{"compound": "MgGeZn2O4", "space_group": "P3m1", "method": "PBE", "unit cell volume [Å³]": 106.7, "number of atoms in the cell": 8, "volume per atom [Å³]": 13.34}
{"compound": "HgCr₂Se₄", "space_group": "Fd-3m", "method": "OFR2", "unit cell volume [Å³]": 1230, "number of atoms in the cell": 56}
{"compound": "SrAuP", "space_group": "P63/mmc", "method": "HISS", "unit cell volume (Z = 2) [Å³]": 137.3}
{"compound": "W₈Al₃Ga", "space_group": "Immm", "method": "PET-MAD-S 1.6 (machine-learned potential)", "unit cell volume (24 atoms) [Å³]": 371.8, "volume per atom [Å³]": 15.49}